Simulation summary

DFT (r2SCAN) gives tetragonal Sc₂ReO₅ (space group I4/m, #87) (spin polarization neglected) a ρ of 6.46 g cm⁻³ and an atomization energy per atom of 6.58 eV/atom.

hybrid DFT (HSE06) gives PbInI5 (space group P4/n) a computed min. direct gap of 2.42 eV.

DFT (r2SCAN) predicts that Ba2LuNbO6 (space group C2/m) has an E_f of -3.41 eV/atom.

DFT (PBE) gives orthorhombic TiGe₂O₆ (space group C222, #21) an ω_max(Γ) of the simulation cell of 970.0 cm^-1.

DFT (r2SCAN) gives rhombohedral Th₄Si₃Te₂ (space group R-3m, #166) a compression modulus of 84 GPa.

r2SCAN+U predicts that monoclinic MnFe₂O₄ (space group Cm, #8) has a ρ of 4.95 g cm⁻³ and an energy above the lowest-energy combination of other phases of 43 meV atom⁻¹. Measurements on MnFe2O4 (spinel, Fd-3m) find a density of 4.87 g/cm³ (X-ray density).

DFT (r2SCAN) gives tetragonal TlCuF₃ (space group I4/mcm, #140) a largest site-resolved magnetic moment of 0.72 Bohr magnetons, a μ_0M of 0.00 T and a min(E_non-FM) − E_FM of -60 meV per magnetic atom.

r2SCAN+rVV10 gives trigonal Zr₂CTe₂ (space group P-3m1, #164) a flat-surface solar absorptance of 52 %, a localized surface plasmon resonance quality factor −ε_1/ε_2 at 633 nm of 0.00 and a reflectance (633 nm) of 43 %.

DFT (r2SCAN) gives monoclinic KNaGe₂H₆ (space group Cm, #8) a ρ of 2.20 g cm⁻³ and an atomization energy per atom of 2.50 eV/atom.

r2SCAN+rVV10 predicts that trigonal ordered GaSe₀.₂₅S₀.₇₅ (space group P3m1, #156) has a ρ of 4.22 g cm⁻³, an energy above the lowest-energy combination of other phases of 9 meV atom⁻¹ and an atomization energy per atom of 3.75 eV/atom.

DFT (r2SCAN) predicts that NaYF4 (space group P3) has a ρ of 4.33 g cm⁻³ and an atomization energy per atom of 5.46 eV/atom. When NaYF4 (β, fluorite structure, Fm-3m) is measured, the density is 3.87 g/cm³ (298 K).

r2SCAN+U+V predicts that monoclinic LuFe₂O₄ (space group Pm, #6) has an average U value from linear response theory with r²SCAN of 5.84 eV and a metal–ligand ⟨V⟩ (LR, r2SCAN) of 0.71 eV.

DFT (PBE) gives L12 ScPt₃ (space group Pm-3m, #221) (under uniaxial strain of +4.5% in the [001] direction, other dimensions fixed) an electronic density of states near the Fermi level (within about 0.2 eV) of 0.712 states/eV per atom and an average v_F of 3.741 10⁵ m/s.

DFT (r2SCAN) gives ScGa3Al2 (space group P4/mmm) a cell volume per atom of 16.8 Å^3/atom.

DFT (r2SCAN) predicts that trigonal Nb₂Pd (space group P-3m1, #164) has a current spin polarization P (majority minus minority) of 0.0 %, a smallest unscreened plasma frequency for any polarisation direction of 5.96 eV, a highest Drude plasma frequency along any direction of 7.14 eV, an average ρλ product of 5.8 10⁻¹⁶ Ω m², a ρ × λ (best axis) of 4.7 10⁻¹⁶ Ω m² and a product of bulk resistivity and mean free path along the least favourable axis of 6.7 10⁻¹⁶ Ω m².

DFT (PBEsol) gives monoclinic ordered NbAs₁.₅P₀.₅ (space group Cm, #8) a mean nearest-neighbour (NN) distance of arsenic for a coordination number of 6 of 2.716 Å and a mean nearest-neighbour (NN) distance of phosphorus for a coordination number of 6 of 2.625 Å.

r2SCAN+rVV10 gives tetragonal K₂HgGeSe₄ (space group I-42m, #121) a net magnetic moment μ of 0.00 μB per atom.

DFT (r2SCAN) predicts that CaAg4Si2 (space group Cmmm) (no spin) has a shear modulus G of 34 GPa and a Young's modulus of elasticity of 91 GPa.

r2SCAN+U+rVV10 gives monoclinic Co₂(PO₄)F (space group C2/c, #15) a largest site-resolved magnetic moment of 2.61 Bohr magnetons, a μ_0M of 0.00 T and a min(E_non-FM) − E_FM of -4 meV per magnetic atom.

PET-MAD, anharmonic (SCPH), static frequency at 300 K, on a structure that the potential relaxed and DFT didn't predicts that Na2Li2Cu2Se3 (space group I-4m2) (temperature: 300) has a static-limit frequency of the softest q = 0 optical phonon at room temperature from SCPH with a machine-learned force field of 56 cm^-1.

r2SCAN+rVV10 predicts that hexagonal Pr₂Pt₈B (space group P-6m2, #187) has a ρ of 16.13 g cm⁻³, an energy above the lowest-energy combination of other phases of 19 meV atom⁻¹ and a density of states at the Fermi level of 0.45 per eV per atom.

DFT-LDA predicts that a two-dimensional (2D) nanosheet of HfSSe (bilayer, parallel stacking, S over Se) has an interlayer binding energy E_b of the two sheets of 0.100 J/m^2.

DFT (PBEsol) predicts that rhombohedral MgCaO₂ (space group R-3m, #166) has a ρ of 3.504 g cm⁻³, a nearest-neighbor distance averaged over all atoms of 2.219 Å, a lattice parameter a of 3.184 Å, a lattice constant c of 15.61 Å and a mean bond length between the Ca site and its 6 nearest neighbours of 2.323 Å.

DFT (r2SCAN) predicts that hexagonal Mg₂NiZn₃ (space group P6₃/mmc, #194) has a ρ of 5.59 g cm⁻³, an atomization energy per atom of 2.31 eV/atom and a density of states at the Fermi level of 0.29 per eV per atom.